First-principles data

At the r²SCAN with spin–orbit coupling level, BaCuSeF (#129) shows an intrinsic carrier concentration ni at T = 900 K of 2.9e+15 cm^-3.

At the HSE06 with spin–orbit coupling level, beta-gallium monoselenide shows an intrinsic carrier concentration ni at T = 900 K of 6.3e+14 cm^-3.

According to r²SCAN with spin–orbit coupling, BaAg2SiTe3Se (#1) (remark: The undoped crystal's own electrons and holes change the coefficient by 10 μV/K or more up to 10¹⁹ per cm³ at 600 K and up to 10¹⁹ at 900 K, and the second set's often at heavier doping and lower temperature too. Those values hang on the gap, and on giving electrons and holes the same relaxation time. r2SCAN usually makes a gap too narrow. HSE06 gives these bands a gap of 0.55 eV) has an intrinsic carrier concentration ni at room temperature of 9.4e+16 cm^-3, an intrinsic carrier concentration ni at T = 600 K of 2.1e+18 cm^-3 and an intrinsic carrier concentration ni at T = 900 K of 8e+18 cm^-3.

According to r²SCAN with spin–orbit coupling, BiSiTe3 (#162) (remark: The undoped crystal's own electrons and holes change the coefficient by 10 μV/K or more up to 10¹⁹ per cm³ at 600 K and up to 10¹⁹ at 900 K, and the second set's often at heavier doping and lower temperature too. Those values, of which some even have their sign reversed, hang on the gap, and on giving electrons and holes the same relaxation time. r2SCAN usually makes a gap too narrow. HSE06 gives these bands a gap of 0.34 eV) has an intrinsic carrier concentration ni at room temperature of 2.2e+16 cm^-3, an intrinsic carrier concentration ni at T = 600 K of 1e+18 cm^-3 and an intrinsic carrier concentration ni at T = 900 K of 6.2e+18 cm^-3.

At the HSE06 with spin–orbit coupling level, HgGeS (P3m1) shows an intrinsic carrier concentration ni at T = 600 K of 1.2e+16 cm^-3 and an intrinsic carrier concentration ni at T = 900 K of 4.5e+17 cm^-3.

According to r²SCAN with spin–orbit coupling, AgSnSbS4 (Imma) (remark: The undoped crystal's own electrons and holes change the coefficient by 10 μV/K or more up to 10²⁰ per cm³ at 300 K, up to 10²⁰ at 600 K and up to 10²¹ at 900 K, and the second set's often at heavier doping and lower temperature too. Those values, of which some even have their sign reversed, hang on the gap, and on giving electrons and holes the same relaxation time. r2SCAN usually makes a gap too narrow. HSE06 gives these bands a gap of 0.43 eV) has an intrinsic carrier concentration ni at room temperature of 8.5e+18 cm^-3, an intrinsic carrier concentration ni at T = 600 K of 4.1e+19 cm^-3 and an intrinsic carrier concentration ni at T = 900 K of 9.9e+19 cm^-3.

According to r²SCAN with spin–orbit coupling, rubidium hexaiodotellurate(IV) (#225) (remark: The undoped crystal's own electrons and holes change the coefficient by 10 μV/K or more up to 10¹⁸ per cm³ at 900 K, and the second set's often at heavier doping and lower temperature too. Those values hang on the gap, and on giving electrons and holes the same relaxation time. r2SCAN usually makes a gap too narrow. HSE06 gives these bands a gap of 1.51 eV) has an intrinsic carrier concentration ni at T = 600 K of 1.5e+15 cm^-3 and an intrinsic carrier concentration ni at T = 900 K of 1.4e+17 cm^-3.

At the r²SCAN with spin–orbit coupling level, LuBiO4 (#13) (remark: The undoped crystal's own electrons and holes change the coefficient by 10 μV/K or more up to 10¹⁹ per cm³ at 900 K, and the second set's often at heavier doping and lower temperature too. Those values, of which some even have their sign reversed, hang on the gap, and on giving electrons and holes the same relaxation time. r2SCAN usually makes a gap too narrow. HSE06 gives these bands a gap of 2.06 eV) shows an intrinsic carrier concentration ni at T = 600 K of 1.5e+16 cm^-3 and an intrinsic carrier concentration ni at T = 900 K of 6e+17 cm^-3.

According to r²SCAN with spin–orbit coupling, Ca2Bi2O7 (#74) (remark: The undoped crystal's own electrons and holes change the coefficient by 10 μV/K or more up to 10¹⁹ per cm³ at 900 K, and the second set's often at heavier doping and lower temperature too. Those values, of which some even have their sign reversed, hang on the gap, and on giving electrons and holes the same relaxation time. r2SCAN usually makes a gap too narrow. HSE06 gives these bands a gap of 1.93 eV) has an intrinsic carrier concentration ni at T = 600 K of 6.2e+15 cm^-3 and an intrinsic carrier concentration ni at T = 900 K of 3.3e+17 cm^-3.

According to r²SCAN with spin–orbit coupling, omega-tungsten diboride (remark: The undoped crystal's own electrons and holes change the coefficient by 10 μV/K or more up to 10²¹ per cm³ at 300 K, up to 10²¹ at 600 K and up to 10²¹ at 900 K, and the second set's often at heavier doping and lower temperature too. Those values, of which some even have their sign reversed, hang on the overlap, and on giving electrons and holes the same relaxation time. r2SCAN can close a real gap) has an intrinsic carrier concentration ni at room temperature of 8.3e+21 cm^-3, an intrinsic carrier concentration ni at T = 600 K of 8.4e+21 cm^-3 and an intrinsic carrier concentration ni at T = 900 K of 8.4e+21 cm^-3.

At the r²SCAN with spin–orbit coupling level, Sb2SeS2 (#62) (remark: The undoped crystal's own electrons and holes change the coefficient by 10 μV/K or more up to 10¹⁸ per cm³ at 600 K and up to 10¹⁹ at 900 K, and the second set's often at heavier doping and lower temperature too. Those values, of which some even have their sign reversed, hang on the gap, and on giving electrons and holes the same relaxation time. r2SCAN usually makes a gap too narrow. HSE06 gives these bands a gap of 0.73 eV) shows an intrinsic carrier concentration ni at room temperature of 4.6e+14 cm^-3, an intrinsic carrier concentration ni at T = 600 K of 3e+17 cm^-3 and an intrinsic carrier concentration ni at T = 900 K of 3.8e+18 cm^-3.

At the r²SCAN with spin–orbit coupling level, ThAgPO (#129) (remark: The undoped crystal's own electrons and holes change the coefficient by 10 μV/K or more up to 10¹⁸ per cm³ at 300 K, up to 10¹⁹ at 600 K and up to 10¹⁹ at 900 K, and the second set's often at heavier doping and lower temperature too. Those values hang on the gap, and on giving electrons and holes the same relaxation time. r2SCAN usually makes a gap too narrow. HSE06 gives these bands a gap of 0.30 eV) shows an intrinsic carrier concentration ni at room temperature of 5.5e+17 cm^-3, an intrinsic carrier concentration ni at T = 600 K of 4e+18 cm^-3 and an intrinsic carrier concentration ni at T = 900 K of 1.2e+19 cm^-3.

At the HSE06 with spin–orbit coupling level, WMoSe3S (#187) shows an intrinsic carrier concentration ni at T = 600 K of 1.7e+16 cm^-3 and an intrinsic carrier concentration ni at T = 900 K of 3.9e+17 cm^-3.

At the HSE06 with spin–orbit coupling level, BaSrMgSb2 (#36) shows an intrinsic carrier concentration ni at T = 600 K of 5e+15 cm^-3 and an intrinsic carrier concentration ni at T = 900 K of 1.7e+17 cm^-3.

According to r²SCAN with spin–orbit coupling, Ga4Se3S (P63mc) has an intrinsic carrier concentration ni at T = 900 K of 6.4e+15 cm^-3.

According to r²SCAN with spin–orbit coupling, Ca5As4 (Cmce) (remark: The undoped crystal's own electrons and holes change the coefficient by 10 μV/K or more up to 10¹⁹ per cm³ at 600 K and up to 10²⁰ at 900 K, and the second set's often at heavier doping and lower temperature too. Those values, of which some even have their sign reversed, hang on the gap, and on giving electrons and holes the same relaxation time. r2SCAN usually makes a gap too narrow. HSE06 gives these bands a gap of 0.80 eV) has an intrinsic carrier concentration ni at room temperature of 7.4e+15 cm^-3, an intrinsic carrier concentration ni at T = 600 K of 2.2e+18 cm^-3 and an intrinsic carrier concentration ni at T = 900 K of 1.8e+19 cm^-3.

At the HSE06 with spin–orbit coupling level, Nb2Ru3Sn2 (#160) shows an intrinsic carrier concentration ni at T = 600 K of 9.1e+16 cm^-3 and an intrinsic carrier concentration ni at T = 900 K of 1.8e+18 cm^-3.